Computed values

Task: estimate the r2SCAN+rVV10 result for CoFeSe4 [P2/m].
Answer: number of 3d electrons per cobalt atom in filled states 7.7, barycentre of the filled part of the Co 3d band referenced to the Fermi energy -1.77 eV, number of 3d electrons per iron atom in filled states 6.4, barycentre of the filled part of the Fe 3d band referenced to the Fermi energy -3.23 eV, number of 4p electrons per selenium atom in filled states 4.4 and barycentre of the filled part of the Se 4p band referenced to the Fermi energy -3.46 eV

Q: What does HSE06 with spin–orbit coupling give for electrons in Rb2AgTaS4 [Fddd]?
A: The Seebeck coefficient at 300 K and a carrier concentration of 1e+18 cm⁻³ is -706 uV/K, the Seebeck coefficient at 300 K and a carrier concentration of 1e+19 cm⁻³ is -507 uV/K, the Seebeck coefficient at 300 K and a carrier concentration of 1e+20 cm⁻³ is -310 uV/K and the Seebeck coefficient at 300 K and a carrier concentration of 1e+21 cm⁻³ is -118 uV/K.

Q: What does r2SCAN+rVV10 give for Rb2AmBr6 [C2/m]?
A: The electron m* (∥ b) is 1.5 m_e, the effective mass of electrons at an angle of 9° to the normal of the (100) plane is 3.9 m_e and the electron effective mass along a direction 9° from [001] is 20 m_e.

Q: What does HSE06 with spin–orbit coupling give for holes in MgGaAlTeSe3 [P1]?
A: The Seebeck coefficient at 900 K and a carrier concentration of 1e+18 cm⁻³ is 754 uV/K, the Seebeck coefficient at 900 K and a carrier concentration of 1e+19 cm⁻³ is 555 uV/K, the Seebeck coefficient at 900 K and a carrier concentration of 1e+20 cm⁻³ is 358 uV/K and the Seebeck coefficient at 900 K and a carrier concentration of 1e+21 cm⁻³ is 168 uV/K.

Task: estimate the r2SCAN result for Pd2TiIn [P4/mmm].
Answer: density of states at the Fermi energy 0.49 per eV per atom

Q: What does r2SCAN+rVV10 give for BiO(NO3) [Pcca]?
A: The band gap pressure coefficient is 5.8 meV/GPa, the calculated hydrostatic deformation potential of the gap (dE_g/dlnV) is -0.36 eV, the calculated logarithmic volume derivative of the minimum direct bandgap is -0.53 eV and the bulk modulus of elasticity is 61.4 GPa.

Task: estimate the HSE06 result for Tl3Ce3NpSe8 [R-3m].
Answer: calculated smallest direct band-gap energy Eg,dir 1.66 eV

Q: What does r2SCAN+rVV10 give for RePOCl8 [Pnma]?
A: The mean Bader effective charge QB of Re is 2.07 e, the mean Bader effective charge QB of P is 3.25 e, the mean Bader effective charge QB of O is -1.44 e and the mean Bader effective charge QB of Cl is -0.49 e.

Task: estimate the HSEsol result for a (101) film of Sr6Sb3O2 (slab thickness of about 15 Å, surface indexed in the ordered cell).
Answer: average DOS within approximately ±0.2 eV of the Fermi level 0.496 states/eV per atom

Q: What does r2SCAN with HSE06 band edges give for an O interstitial (O_i) in Mg2Ge3O8 [C2/m] (under the most favorable growth conditions for the defect)?
A: The energy of formation for net charge +1 with the electron chemical potential at the VBM is 2.28 eV, the energy of formation for net charge 0 with the electron chemical potential at the VBM is 3.25 eV, the energy of formation for net charge -1 with the electron chemical potential at the VBM is 7.27 eV and the energy of formation for net charge -2 with the electron chemical potential at the VBM is 11.96 eV.

Q: What does AM05 give for ZrMgSi [P-6m2] (on the lattice of ZrZnSi)?
A: The average DOS within approximately ±0.2 eV of the Fermi level is 0.181 states/eV per atom and the average band velocity magnitude at EF is 4.602 10⁵ m/s.

Task: estimate the r2SCAN result for DyCoGe [Pnma].
Answer: ρλ product along the least favorable axis 51.4 ×10⁻¹⁶ Ω m²

Task: estimate the r2SCAN result for Na5Nd4Ge4O16F [I-4].
Answer: largest longitudinal piezoelectric stress constant 0.14 C/m2, maximum longitudinal piezoelectric strain constant 1.8 pC/N, largest shear component of the piezoelectric strain tensor 6.1 pC/N, magnitude of the hydrostatic piezoelectric coefficient dh 0.0 pC/N, highest longitudinal piezoelectric coefficient g 15.9 mV m/N and maximum thickness-mode electromechanical coupling coefficient k_t² 0.1 %

Q: What does r2SCAN+rVV10 give for Au2PuBr6 [C2/c]?
A: The max. atomic-sphere spin moment ms is 4.12 μB.

Q: What does r2SCAN shifted to the HSE06 gap give for TlSm2F7 [Cmmm]?
A: The index of refraction for a-polarized light (589 nm) is 1.57, the refractive index at 589 nm for light polarized along b is 1.58 and the refractive index along the c axis at 589 nm is 1.57.

Q: What does mBEEF give for Pb2FeMoO6 [I4/m]?
A: The average DOS within approximately ±0.2 eV of the Fermi level is 0.207 states/eV per atom, the near-EF spin polarization is -100 % and the highest spin magnetic moment among all atomic sites is 3.944 μB.